Calculated properties

| crystal | symmetry | case | functional | result |
|---|---|---|---|---|
| rhombohedral Ag2TeCl6 | R3 | R3 ordering, 33% unlike pairs | PET-OMAD-S+D3(BJ) (machine-learned potential) | heat of formation -0.5 eV per atom |
| orthorhombic Cu2GeS3 | Imm2 | migration of the Cu interstitial, path: the easiest | r2SCAN on a learned potential's paths | E_mig 0.20 eV |